First-principles data

Compound & Symmetry & Functional & Remark & Result \\
\hline
Pt₃RhO₅ & Pm & r²SCAN & the magnetic order is undecided & max. atomic moment 0.65 Bohr magnetons; volume magnetization μ0M 0.01 T; absolute DOS spin polarization at EF 6 %; ferromagnetic stabilization energy relative to the lowest competing magnetic order -6 meV per magnetic atom \\
CrOF & Pmmn & r2SCAN+U+rVV10 & - & max. atomic moment 2.45 Bohr magnetons; volume magnetization μ0M 0.00 T; ferromagnetic stabilization energy relative to the lowest competing magnetic order -1 meV per magnetic atom \\